First-principles data

* TiFeCoZn (space group Pmmm): r2SCAN 450 nm reflectance 58 %, 550 nm reflectance 57 %, 633 nm reflectance 54 %, 650 nm reflectance 54 %
* LaHfRh2 (space group Cmcm): r2SCAN 450 nm reflectance 43 %, 550 nm reflectance 48 %, 633 nm reflectance 53 %, 650 nm reflectance 53 %
* TmMnGe (space group Pnma): r2SCAN 450 nm reflectance 43 %, 550 nm reflectance 45 %, 633 nm reflectance 48 %, 650 nm reflectance 48 %
* NpPtPH (space group P3m1): r2SCAN 450 nm reflectance 39 %, 550 nm reflectance 37 %, 633 nm reflectance 41 %, 650 nm reflectance 42 %
* Y4MgGa12 (space group Im-3m): r2SCAN 450 nm reflectance 66 %, 550 nm reflectance 69 %, 633 nm reflectance 67 %, 650 nm reflectance 65 %
* TiNiZn (space group Cmcm): r2SCAN 450 nm reflectance 53 %, 550 nm reflectance 54 %, 633 nm reflectance 59 %, 650 nm reflectance 59 %
* MoCr2Ge (space group P4_2/mmc): r2SCAN 450 nm reflectance 53 %, 550 nm reflectance 55 %, 633 nm reflectance 56 %, 650 nm reflectance 56 %
* HfTiFeCo (space group F-43m): r2SCAN 450 nm reflectance 55 %, 550 nm reflectance 53 %, 633 nm reflectance 52 %, 650 nm reflectance 53 %
* ScIrAs (space group P-62m): r2SCAN 450 nm reflectance 43 %, 550 nm reflectance 45 %, 633 nm reflectance 45 %, 650 nm reflectance 45 %
* ScRhCuIn (space group F-43m): r2SCAN 450 nm reflectance 45 %, 550 nm reflectance 39 %, 633 nm reflectance 46 %, 650 nm reflectance 48 %
* TaBSe (space group R-3m): r2SCAN+rVV10 450 nm reflectance 42 %, 550 nm reflectance 39 %, 633 nm reflectance 46 %, 650 nm reflectance 47 %
* Ag3Hf3S8 (space group R-3m): r2SCAN 450 nm reflectance 34 %, 550 nm reflectance 28 %, 633 nm reflectance 26 %, 650 nm reflectance 26 %
* Ca3Si2N2 (space group P2_1/m): r2SCAN 450 nm reflectance 30 %, 550 nm reflectance 30 %, 633 nm reflectance 27 %, 650 nm reflectance 26 %
* PdPt6Zn (space group P4/mmm): r2SCAN 450 nm reflectance 65 %, 550 nm reflectance 72 %, 633 nm reflectance 76 %, 650 nm reflectance 76 %
* SrIrPdGaSn (space group P4/nmm): r2SCAN 450 nm reflectance 47 %, 550 nm reflectance 57 %, 633 nm reflectance 60 %, 650 nm reflectance 61 %
* Sc6RuRh (space group I4/mmm): r2SCAN 450 nm reflectance 42 %, 550 nm reflectance 43 %, 633 nm reflectance 43 %, 650 nm reflectance 44 %